DFT results

Q: What does GGA-PBEsol give for Ti2GaAl (space group P4/mmm)?
A: The unit cell volume is 61.79 Å³ and the number of formula units Z is 1.

Task: estimate the r²SCAN result for MoNiAs (space group Pnma).
Answer: unit cell volume (12 atoms) 161.5 Å³

Task: estimate the PBEsol+D3(BJ) result for AuI (space group C2/m).
Answer: unit cell volume 250.4 Å³, number of atoms in the cell 8 and volume per atom 31.30 Å³

Q: What does r²SCAN give for Zn8TeSe7 (space group F-43m)?
A: The cell volume V is 1501 Å³ and the number of atoms in the cell is 64.

Task: estimate the r²SCAN result for Ti<sub>4</sub>TaNb<sub>2</sub>C<sub>2</sub>N<sub>5</sub> (space group #166).
Answer: unit cell volume (hexagonal axes, Z = 3) 427.6 Å³

Q: What does OFR2 give for Cs<sub>2</sub>Ag<sub>2</sub>HfSe<sub>3</sub>S (space group #1)?
A: The cell volume V is 270.7 Å³ and the number of formula units Z is 1.

Task: estimate the MS0 result for BaAl3Si (space group I4mm).
Answer: volume of the unit cell 223.8 Å³ and number of formula units Z 2

Task: estimate the r²SCAN result for Hf3TiP4 (space group P3m1).
Answer: cell volume 138.9 Å³ and number of formula units Z 1

Q: What does r²SCAN+U give for cobaltic fluoride (space group #139)?
A: The cell volume V is 409.0 Å³ and the number of atoms in the cell is 32.

Q: What does r²SCAN give for perovskite lanthanum tungsten nitride?
A: The cell volume V (hexagonal axes, Z = 6) is 388.8 Å³ and the volume per atom is 12.96 Å³.

Task: estimate the GGA-PBE result for KTi4O8 (space group I4/m).
Answer: unit-cell volume (Z = 2) 311.7 Å³ and volume per atom 11.99 Å³

Q: What does r²SCAN+rVV10 give for La<sub>3</sub>CoC<sub>4</sub> (space group #12)?
A: The conventional cell volume is 269.1 Å³ and the number of atoms in the cell is 16.

Task: estimate the GGA-PBEsol result for La<sub>2</sub>Ni<sub>3</sub>Si<sub>2</sub> (space group #12).
Answer: conventional cell volume (14 atoms) 242.4 Å³ and volume per atom 17.32 Å³

Q: What does GGA-PBEsol give for SrSi (space group Pnma)?
A: The unit cell volume (8 atoms) is 212.9 Å³ and the volume per atom is 26.62 Å³.

Task: estimate the r²SCAN+D3(BJ) result for Au3BiSe4 (space group I-42m).
Answer: unit-cell volume 439.0 Å³ and number of atoms in the cell 16

Q: What does GGA-PBEsol give for Na6OTe2 (space group P-3m1)?
A: The unit cell volume is 207.3 Å³ and the number of atoms in the cell is 9.

Q: What does r²SCAN give for Sr<sub>2</sub>BiO<sub>4</sub> (space group #55)?
A: The unit cell volume is 226.8 Å³ and the number of atoms in the cell is 14.

Task: estimate the r²SCAN+U result for AlCr(BO3)2 (space group R-3).
Answer: unit-cell volume (hexagonal axes) 248.7 Å³ and number of atoms in the cell 30

Task: estimate the r²SCAN+rVV10 result for Ta<sub>8</sub>Tc (space group #139).
Answer: conventional cell volume 313.2 Å³ and number of atoms in the cell 18

Task: estimate the PET-OMat-S+D3(BJ) (machine-learned potential) result for AgF2H (space group R-3m).
Answer: unit cell volume (hexagonal axes, 12 atoms) 173.0 Å³

Task: estimate the r²SCAN+rVV10 result for RbNaSe (space group #129).
Answer: cell volume V (Z = 2) 182.2 Å³ and volume per atom 30.36 Å³

Task: estimate the SevenNet-0 (machine-learned potential) result for CoPd<sub>3</sub>Fe<sub>3</sub> (space group #160).
Answer: volume of the unit cell (hexagonal axes, Z = 3) 283.2 Å³ and volume per atom 13.49 Å³

Task: estimate the r²SCAN result for LaAl (space group #221).
Answer: cell volume 55.26 Å³ and number of atoms in the cell 2

Q: What does GGA-PBEsol give for MgCd3S3Se (space group Fmmm)?
A: The unit cell volume is 1274 Å³, the number of atoms in the cell is 64 and the volume per atom is 19.91 Å³.